| crystal | space group | case | functional | result |
|---|---|---|---|---|
| NbW2Se4Te2 | P3m1 | - | PBEsol+DMFT | largest lasting moment of a d shell in the paramagnet 0.279 μB; largest instantaneous moment of a d shell 1.754 μB; mass enhancement of the quasiparticles 1.119 |
| CoAg5 | Cmmm | lattice fixed to that of PtAg5 | PBEsol+DMFT | largest lasting moment of a d shell in the paramagnet 1.885 μB; largest instantaneous moment of a d shell 1.959 μB |
| AgCo | P4/mmm | - | PBEsol+DMFT | largest lasting moment of a d shell in the paramagnet 1.668 μB; largest instantaneous moment of a d shell 1.868 μB |
| Pt2PdNi4 | R3m | Al substituting for Ni (next to 9 Ni and 3 Pd), 25% Al | PBEsol+DMFT | largest lasting moment of a d shell in the paramagnet 0.507 μB; largest instantaneous moment of a d shell 1.059 μB |